Simulation summary

crystal & space group & method & remark & E$_{f}$ [eV atom⁻¹] & experimental value \\
\hline
S$_{7}$Sn$_{3}$TeZr & P3m1 & HSE06 & doubtful: it includes the strain energy of another functional's geometry & -0.66 & - \\
C$_{4}$H$_{2}$N$_{4}$S$_{4}$ & C2/c & r2SCAN+rVV10 & - & 0.27 & - \\
Ba$_{2}$Sb$_{2}$Sr & P$\bar{3}$m1 & PBEsol & - & -1.01 & - \\
Ba$_{2}$Se$_{4}$Si & P2$_{1}$/m & r2SCAN+rVV10 & - & -1.72 & - \\
Al2WSiON4 & P3m1 & r2SCAN & - & -1.53 & - \\
LuTe$_{2}$Tl & R$\bar{3}$m & r2SCAN+rVV10 & - & -1.16 & - \\
Al2O & I41/amd & RPA@r2SCAN & - & -1.26 & - \\
CaN$_{2}$Sn & R$\bar{3}$m & r2SCAN & - & -0.60 & - \\
As$_{4}$Sn$_{3}$ & P$\bar{4}$3m & TPSS & doubtful: it includes the strain energy of another functional's geometry & -0.04 & - \\
K4Si23 & Pm-3n & PBE & - & -0.02 & - \\
Cu$_{2}$FeSe$_{4}$ & Imma & r2SCAN & - & -0.20 & - \\
MnCoGe4 & I4/m & r2SCAN & - & 0.04 & - \\
Li$_{4}$Nb$_{3}$O$_{16}$Sb$_{2}$V$_{3}$ & Cm & r2SCAN+U & - & -2.40 & - \\
N$_{48}$ScTa$_{24}$Y$_{7}$ & Cm & r2SCANh & - & -1.39 & - \\
MoNi$_{6}$Zn & P4/mmm & AM05 & doubtful: it includes the strain energy of another functional's geometry & -0.18 & - \\
AsO$_{5}$Sb & P2$_{1}$2$_{1}$2$_{1}$ & r2SCAN & - & -1.39 & - \\
YNiZn4 & Pmma & r2SCAN & - & -0.34 & - \\
SrPd2Ge & Pnma & r2SCAN & - & -0.73 & - \\
C$_{5}$La$_{4}$Ni$_{3}$ & C2/m & r2SCAN & - & -0.32 & - \\
Mn3Ge2O10 & C2/m & r2SCAN & - & -1.88 & - \\
Mg$_{2}$O$_{4}$Ti & C2 & r2SCAN & - & -3.15 & Mg2O4Ti (Fd-3m): formation enthalpy = -2164 kJ/mol (298 K) \\
Cu$_{2}$O$_{4}$Zn & I4$_{1}$/a & r2SCAN+U & - & -0.84 & - \\
Ba$_{2}$O$_{6}$TiY & Fm$\bar{3}$m & r2SCAN & - & -3.22 & - \\
ClF$_{5}$Rb$_{2}$Tc & I4mm & r2SCAN & - & -2.63 & - \\
GaNbZn & Amm2 & r2SCAN & - & -0.34 & - \\
CrFSe$_{2}$Si & P4/mmm & r2SCAN & - & -0.66 & - \\
Ag$_{5}$In$_{6}$ & C2/m & r2SCAN & - & 0.01 & - \\
AlMoTiZn & Pmmm & rSCAN & doubtful: it includes the strain energy of another functional's geometry & -0.28 & - \\
Cl$_{7}$TlYbZn & P$\bar{1}$ & r2SCAN & - & -1.64 & - \\
Ag$_{2}$AlAu & P4/mmm & RPA@r2SCAN & - & -0.04 & - \\
CuLaOS & P4/nmm & rev-vdW-DF2 & - & -2.17 & - \\
Tl2TeO3 & P21/c & r2SCAN+rVV10 & - & -1.02 & - \\